DFT results

r2SCAN+rVV10 gives the NiSi2(111)/Rh2P(111) interface a work per unit area to separate the interface into two free surfaces of 2.93 J/m², a shortest interfacial contact distance of 2.50 Å and a contact potential of 0.09 eV.
r2SCAN+rVV10 predicts that the K3As(10-10)/WSe2(0001) interface, lattice match 2 has a work per unit area to separate the interface into two free surfaces of 0.306 J/m², a shortest interfacial contact distance of 3.16 Å and an interface dipole potential of -1.89 eV.
r2SCAN+rVV10 predicts that the δ-NbN(100)/cubic HfO2(111) interface (remark: this method failed a lab check: work of separation) has a work per unit area to separate the interface into two free surfaces of 1.46 J/m².
r2SCAN+rVV10 gives the NiB(010)/FePd(001) interface a work per unit area to separate the interface into two free surfaces of 3.83 J/m², a shortest interfacial contact distance of 2.12 Å and a contact potential of 0.63 eV.
r2SCAN+rVV10 gives the TiSi2(010) [Fddd]/YPt3(111) interface a work per unit area to separate the interface into two free surfaces of 3.78 J/m², a shortest interfacial contact distance of 2.31 Å and a contact potential of 0.22 eV.
r2SCAN+rVV10 predicts that the ZnTe(110)/LiI(110) interface, lattice match 2 has a work per unit area to separate the interface into two free surfaces of 0.535 J/m², a shortest interfacial contact distance of 2.77 Å and an interface dipole potential of 0.461 eV.
r2SCAN+rVV10 gives the AlF3(10-14)/P2O5(100) interface a work per unit area to separate the interface into two free surfaces of 0.872 J/m², a shortest interfacial contact distance of 1.92 Å and an interface dipole potential of 1.70 eV.
r2SCAN+rVV10 predicts that P63/mmc Ti2InN(0001) on Pcca BiGaO3(001) (remark: this method failed a lab check: work of separation) has a work per unit area to separate the interface into two free surfaces of 2.88 J/m².
r2SCAN+rVV10 gives the Te(10-10)/Bi2GeTe4(0001) interface a work per unit area to separate the interface into two free surfaces of 0.24 J/m² and a shortest interfacial contact distance of 3.44 Å.
r2SCAN+rVV10 predicts that the tetragonal BaTiO3(100)/MgMoN2(10-12) interface has a work per unit area to separate the interface into two free surfaces of 1.92 J/m² and a shortest interfacial contact distance of 1.85 Å.
r2SCAN+rVV10 predicts that the BaF2(111)/RbAlF4(001) interface has a work per unit area to separate the interface into two free surfaces of 0.14 J/m², a shortest interfacial contact distance of 2.83 Å and an interface dipole potential of 0.50 eV.
r2SCAN+rVV10 predicts that Fm-3m TiN(100) on R-3m KErS2(10-14) (remark: this method failed a lab check: work of separation) has a work per unit area to separate the interface into two free surfaces of 0.711 J/m².
r2SCAN+rVV10 gives the Pd(110)/SnO2(110) interface (remark: this method failed a lab check: work of separation) a work per unit area to separate the interface into two free surfaces of 1.66 J/m².
r2SCAN+rVV10 gives the Na(110)/Ti3Ge(110) interface, lattice match 4 a work per unit area to separate the interface into two free surfaces of 1.05 J/m², a shortest interfacial contact distance of 2.94 Å and a contact potential of -0.834 eV.
r2SCAN+rVV10 gives the Rb2S3(110)/CeO2(111) interface a work per unit area to separate the interface into two free surfaces of 0.40 J/m², a shortest interfacial contact distance of 2.63 Å and an interface dipole potential of -0.90 eV.
r2SCAN+rVV10 predicts that the AlInP2(001) [zincblende (100)]/FeP2(101) interface has a work per unit area to separate the interface into two free surfaces of 1.53 J/m², a shortest interfacial contact distance of 2.29 Å and an interface dipole potential of -1.08 eV.